Simulation summary

Formula & Symmetry & Case & Functional & Result \\
\hline
C16H18 & C2/c & - & r²SCAN+SOC & spin-orbit-induced spin splitting in the valence band 0.00 meV; linear-in-k valence-band spin-splitting parameter 0.00 eV Å; conduction-band spin splitting 0.00 meV; conduction band spin splitting parameter α$_c$ 0.00 eV Å \\
beta-PbO$_2$ & P4$_2$/mnm & p-type carriers & HSE06+SOC & thermoelectric power at 900 K and a carrier density of 1e+18 cm⁻³ -29 μV K⁻¹; thermoelectric power at 900 K and a carrier density of 1e+19 cm⁻³ -15 μV K⁻¹; thermoelectric power at 900 K and a carrier density of 1e+20 cm⁻³ 127 μV K⁻¹; thermoelectric power at 900 K and a carrier density of 1e+21 cm⁻³ 228 μV K⁻¹ \\